Calculated properties

r2SCAN gives La₅Si₂Te₂ (Cmce, No. 64) a cell volume (36 atoms) of 1092 Å³. SevenNet-l3i5 (machine-learned potential) gives BaTiV₂O₈ (I4̄m2, No. 119) a cell volume (24 atoms) of 341.3 Å³.